First-principles data

With DFT (r2SCAN), we obtain for rhombohedral Y3Rh4In in R-3m a DOS(E_F) of 0.38 per eV per atom.
With DFT (r2SCAN), we obtain for cubic TiMnNiGa in F-43m a DOS(E_F) of 1.06 per eV per atom.
Calculations on Ba2BiAs2 in Cmmm with r²SCAN+rVV10 yield a DOS(E_F) of 0.35 per eV per atom.
Calculations on monoclinic Ce5Ge3C in Pm with DFT (r2SCAN) yield a DOS(E_F) of 1.07 per eV per atom.